formula	space group	method	result
Pb2Sn2HgTe5	Cm	DFT-PBEsol	cell volume 634.1 Å³; number of atoms in the cell 20
Nb	Im-3m	DFT-PBE	conventional cell volume (2 atoms) 36.24 Å³
YSe2F	P2_1	r2SCAN+rVV10	cell volume (80 atoms) 1831 Å³
Ga3B2P5	Imm2	PET-MAD-S 1.6+D3(BJ) (machine-learned potential)	unit-cell volume 322.8 Å³; number of atoms in the cell 20